Formula & Symmetry & Method & Result \\
\hline
LaScS$_3$ & Pnma & r2SCAN & √⟨u_a²⟩ of La at 298 K 0.085 Å; r.m.s. amplitude of vibration of lanthanum parallel to the b axis at 298 K 0.101 Å; rms thermal displacement of La atoms parallel to c at 298 K 0.106 Å; √⟨u_a²⟩ of Sc at 298 K 0.085 Å; r.m.s. amplitude of vibration of scandium parallel to the b axis at 298 K 0.083 Å; rms thermal displacement of Sc atoms parallel to c at 298 K 0.090 Å \\
Ba$_2$CuOsO$_6$ & I4/mmm & r2SCAN & rms thermal displacement of Ba atoms parallel to c at 298 K 0.093 Å; root mean square atomic displacement (Ba, ⊥ c, 298 K) 0.085 Å; rms thermal displacement of Cu atoms parallel to c at 298 K 0.109 Å; root mean square atomic displacement (Cu, ⊥ c, 298 K) 0.072 Å; rms thermal displacement of Os atoms parallel to c at 298 K 0.068 Å; root mean square atomic displacement (Os, ⊥ c, 298 K) 0.066 Å \\
SrLu2O4 & Pnma & r2SCAN & √⟨u_a²⟩ of Sr at 298 K 0.076 Å; r.m.s. amplitude of vibration of strontium parallel to the b axis at 298 K 0.073 Å; rms thermal displacement of Sr atoms parallel to c at 298 K 0.078 Å; √⟨u_a²⟩ of Lu at 298 K 0.065 Å; r.m.s. amplitude of vibration of lutetium parallel to the b axis at 298 K 0.058 Å; rms thermal displacement of Lu atoms parallel to c at 298 K 0.062 Å \\
BaVN2 & Cmce & r2SCAN & √⟨u_a²⟩ of N at 298 K 0.100 Å; r.m.s. amplitude of vibration of nitrogen parallel to the b axis at 298 K 0.107 Å; rms thermal displacement of N atoms parallel to c at 298 K 0.091 Å \\
Eu$_2$MgSi$_2$O$_7$ & P-42$_1$m & r2SCAN & rms thermal displacement of Eu atoms parallel to c at 298 K 0.084 Å; root mean square atomic displacement (Eu, ⊥ c, 298 K) 0.088 Å; rms thermal displacement of Mg atoms parallel to c at 298 K 0.085 Å; root mean square atomic displacement (Mg, ⊥ c, 298 K) 0.075 Å; rms thermal displacement of Si atoms parallel to c at 298 K 0.067 Å; root mean square atomic displacement (Si, ⊥ c, 298 K) 0.072 Å \\
Ca$_4$TaN$_4$ & P-1 & r2SCAN & √⟨u_a²⟩ of N at 298 K 0.092 Å; r.m.s. amplitude of vibration of nitrogen parallel to the b axis at 298 K 0.092 Å; rms thermal displacement of N atoms parallel to c at 298 K 0.090 Å \\
NdZn$_5$ & P6/mmm & r2SCAN & rms thermal displacement of Nd atoms parallel to c at 298 K 0.090 Å; root mean square atomic displacement (Nd, ⊥ c, 298 K) 0.092 Å; rms thermal displacement of Zn atoms parallel to c at 298 K 0.085 Å; root mean square atomic displacement (Zn, ⊥ c, 298 K) 0.105 Å \\
Zn(NH$_3$)CO$_3$ & Pna2$_1$ & r2SCAN+rVV10 & √⟨u_a²⟩ of H at 298 K 0.237 Å; r.m.s. amplitude of vibration of hydrogen parallel to the b axis at 298 K 0.241 Å; rms thermal displacement of H atoms parallel to c at 298 K 0.231 Å \\
BiMnO(AsO$_4$) & P-1 & r2SCAN+U & √⟨u_a²⟩ of Bi at 298 K 0.087 Å; r.m.s. amplitude of vibration of bismuth parallel to the b axis at 298 K 0.095 Å; rms thermal displacement of Bi atoms parallel to c at 298 K 0.076 Å; √⟨u_a²⟩ of Mn at 298 K 0.085 Å; r.m.s. amplitude of vibration of manganese parallel to the b axis at 298 K 0.099 Å; rms thermal displacement of Mn atoms parallel to c at 298 K 0.100 Å \\
thermessaite (K$_2$Al(SO$_4$)F$_3$) & - & r2SCAN & √⟨u_a²⟩ of K at 298 K 0.133 Å; r.m.s. amplitude of vibration of potassium parallel to the b axis at 298 K 0.142 Å; rms thermal displacement of K atoms parallel to c at 298 K 0.151 Å; √⟨u_a²⟩ of Al at 298 K 0.096 Å; r.m.s. amplitude of vibration of aluminum parallel to the b axis at 298 K 0.096 Å; rms thermal displacement of Al atoms parallel to c at 298 K 0.079 Å \\
CaPtTeO$_6$ & P312 & r2SCAN & rms thermal displacement of O atoms parallel to c at 298 K 0.089 Å; root mean square atomic displacement (O, ⊥ c, 298 K) 0.078 Å \\
CuBSeS & I212121 & r2SCAN & √⟨u_a²⟩ of Cu at 298 K 0.107 Å; r.m.s. amplitude of vibration of copper parallel to the b axis at 298 K 0.094 Å; rms thermal displacement of Cu atoms parallel to c at 298 K 0.103 Å; √⟨u_a²⟩ of B at 298 K 0.079 Å; r.m.s. amplitude of vibration of boron parallel to the b axis at 298 K 0.079 Å; rms thermal displacement of B atoms parallel to c at 298 K 0.079 Å \\
chalcopyrite-type ZnSiP$_2$ & - & r2SCAN & rms thermal displacement of Zn atoms parallel to c at 298 K 0.093 Å; root mean square atomic displacement (Zn, ⊥ c, 298 K) 0.090 Å; rms thermal displacement of Si atoms parallel to c at 298 K 0.074 Å; root mean square atomic displacement (Si, ⊥ c, 298 K) 0.076 Å; rms thermal displacement of P atoms parallel to c at 298 K 0.077 Å; root mean square atomic displacement (P, ⊥ c, 298 K) 0.076 Å \\
marcasite-type RuTe2 & Pnnm & r2SCAN & √⟨u_a²⟩ of Ru at 298 K 0.058 Å; r.m.s. amplitude of vibration of ruthenium parallel to the b axis at 298 K 0.056 Å; rms thermal displacement of Ru atoms parallel to c at 298 K 0.059 Å; √⟨u_a²⟩ of Te at 298 K 0.063 Å; r.m.s. amplitude of vibration of tellurium parallel to the b axis at 298 K 0.061 Å; rms thermal displacement of Te atoms parallel to c at 298 K 0.064 Å \\
LiMnO$_4$·3H$_2$O & P6$_3$mc & r2SCAN+rVV10 & rms thermal displacement of H atoms parallel to c at 298 K 0.228 Å; root mean square atomic displacement (H, ⊥ c, 298 K) 0.183 Å \\
Zr$_2$Ni$_2$GaBi & I-42d & r2SCAN & rms thermal displacement of Zr atoms parallel to c at 298 K 0.065 Å; root mean square atomic displacement (Zr, ⊥ c, 298 K) 0.066 Å; rms thermal displacement of Ni atoms parallel to c at 298 K 0.070 Å; root mean square atomic displacement (Ni, ⊥ c, 298 K) 0.070 Å; rms thermal displacement of Ga atoms parallel to c at 298 K 0.070 Å; root mean square atomic displacement (Ga, ⊥ c, 298 K) 0.076 Å \\